With r²SCAN, we obtain for Pd₅Ag₂ZnSn₂ (space group C2/m) a total magnetic moment of 0.00 μB per formula unit.
Calculations on VSnPtSe₆ (space group P3m1) with LDA (remark: another spin order may be lower) yield a total spin moment of 1.24 μB/formula unit.
Calculations on CrNiTe₂ (space group P3̄m1) with PBEsol (remark: another spin order may be lower) yield a net magnetic moment of 2.72 μB per formula unit.
Calculations on BiMnPbO5 (space group C2/m) with r²SCAN (remark: another spin order may be lower) yield a magnetic moment of 2.0 μB per formula unit.